| compound | space group | system | functional | remark | result |
|---|---|---|---|---|---|
| GaSe | C2/m | - | r²SCAN+rVV10 shifted to the HSE06 gap | - | calculated absorption onset energy minus bandgap 0.80 eV; photon energy at which the direct absorption coefficient reaches 10 μm⁻¹ 3.29 eV; absorption coefficient at 589 nm from direct transitions 0.00 per μm; ideal solar cell efficiency for a 0.5 μm thick absorber with direct absorption only 9.6 % |
| tetragonal Pt3Pd | I4/mmm | - | AM05 | - | mean density of states in a window of roughly ±0.2 eV centred on EF 1.785 states/eV per atom; average Fermi velocity 3.230 10⁵ m/s |
| orthorhombic titanium dinitride | Pnnm | - | PBEsol | - | calculated bandgap 0.00 eV |
| triclinic Sc4Ge4NO2F27 | P1 | start: HSE06 | derived from G0W0@HSE06 | - | Eg(G0W0) − Eg(HSE06) 2.51 eV |
| cubic ordered CdTe0.25Se0.75 | P-43m | vacant Se site, optimal growth conditions for forming the defect | r²SCAN+rVV10 with HSE06 band edges | further charges may be stable | defect formation energy at mid-gap 1.09 eV |
| orthorhombic CaThMn4Ge4 | Cmmm | - | r2SCAN | - | calculated density 6.87 g/cm³; E_hull (compound itself excluded from the hull) 26 meV/atom; E_coh 4.18 eV atom⁻¹; D(EF) 0.34 per eV per atom |
| trigonal Ba3Fe2WO9 | P-3m1 | - | r²SCAN+U | - | ΔHf -2.60 eV atom⁻¹ |
| tetragonal Pt9Cu2In | P4/mmm | neutral Cu-on-Pt antisite defect (site 2 of 4), 24-atom supercell, referenced to the pure elements | MACE-MPA-0 (machine-learned potential) | - | formation energy E_f -0.15 eV |
| trigonal Mg3Si2O5(OH)4 | P31m | - | r²SCAN+rVV10 | - | mean vibrational wavenumber of the Mg sublattice 350 1/cm; mean vibrational wavenumber of the H sublattice 1644 1/cm; mean vibrational wavenumber of the Si sublattice 590 1/cm; mean vibrational wavenumber of the O sublattice 492 1/cm |
| CrWO4 | Cmmm | (111) surface, ending in 2 O over CrW | r²SCAN+U | - | calculated forbidden gap width at the crystal surface 0.78 eV |
| triclinic C20H10F4I2N4 | P-1 | - | r²SCAN+rVV10 | - | mean net atomic charge of C from Bader analysis 0.33 e; mean net atomic charge of H from Bader analysis 0.08 e; mean net atomic charge of N from Bader analysis -1.28 e; mean net atomic charge of I from Bader analysis 0.27 e; mean net atomic charge of F from Bader analysis -0.68 e |
| monoclinic Zr3Pd4Sb4 | Pm | - | r2SCAN | - | volume 21.0 Å3/atom |
| CaAg4Zn2Al | R-3m | - | r2SCAN | - | ΔHf -0.10 eV atom⁻¹ |
| rhombohedral ordered ZrSb0.5As0.5 | R3m | - | r2SCAN | - | bare plasma frequency ωpl 0.96 eV; r.m.s. Fermi speed 3.06 ×10⁵ m/s; bulk resistivity × electron mean free path 177 ×10⁻¹⁶ Ω m²; smallest principal plasma frequency 0.70 eV; maximum plasma frequency 1.06 eV; electrical resistivity times electron mean free path (ρ·λ) for transport along the best axis 146 ×10⁻¹⁶ Ω m² |
| orthorhombic Cs2K3NaH4Br2 | Amm2 | - | HSE06 | - | electron effective mass m* 0.54 m_e |
| GdNbO4 | C2/c | Nb 3d5/2 core level | HSE06 | - | core-level binding energy referenced to the VBM 202.75 eV |
| monoclinic Cd4Zn2S3Te3 | Cm | biaxial ε∥ = -1%, (001) plane | PET-OMat-S (machine-learned potential) | - | volume 28.3 Å3/atom |
| cubic Ca4Cu | Pm-3m | neutral interstitial Ca, simulation box of 40 atoms | PBEsol | doubtful: the cells may differ in a second way, such as a distortion that only some of them made, so their differences needn't come from the stated change | mean density of states in a window of roughly ±0.4 eV centred on EF 1.002 states/eV per atom |
| orthorhombic Ba2CdPaS5 | Cmc21 | - | r²SCAN+rVV10 | - | E_hull 17 meV/atom; E_coh 5.06 eV atom⁻¹; calculated density 5.35 g/cm³; ΔEf with SOC -1.947 eV atom⁻¹ |
| monoclinic K2Re3S6 | C2/c | - | r2SCAN | - | E_hull 0.0 meV/atom; E_coh 4.77 eV atom⁻¹; calculated density 5.71 g/cm³; ΔEf with SOC -0.923 eV atom⁻¹ |
| LaNixFe1−xO3 (x = 0.5) | R-3c | random solid solution | r²SCAN+U | The cell didn't keep the structure that is given, since the atoms of one kind of site moved 0.15 Å together, so its values are those of a distorted form; One of its two starts of the spins gave no result, and may have been far lower, so its energies are only upper limits | enthalpy of mixing 11.3 meV/atom; enthalpic interaction parameter 0.226 eV per shared site; net spin magnetization 0.60 μB per atom; calculated density 6.88 g/cm³; volume in excess of the Vegard's law prediction 0.2 % |
| C15 UMn2 | - | - | r2SCAN | - | magnetic moment on the uranium atom -2.50 μ_B; magnetic moment on the manganese atom 3.00 μ_B |
| In3AlSb4 | I-42m | - | r²SCAN+rVV10 | - | electric field gradient Vzz at Al -0.007 ×10²¹ V/m²; electric field gradient asymmetry η at the aluminum nucleus 0.00; Al quadrupolar coupling constant CQ (absolute value) 0.026 MHz; highest-frequency Al NQR line 0.008 MHz; electric field gradient Vzz at Sb -4.20 ×10²¹ V/m²; electric field gradient asymmetry η at the antimony nucleus 0.36 |
| CsGa3 | I-4m2 | - | r²SCAN shifted to the HSE06 gap | - | static refractive index n(0) 5.10; ion-clamped dielectric constant 26.0; n(589 nm) 4.43; Δn (long-wavelength limit) 0.709; birefringence Δn at 589 nm 1.609; photon energy at which the direct absorption coefficient reaches 1 μm⁻¹ 0.73 eV |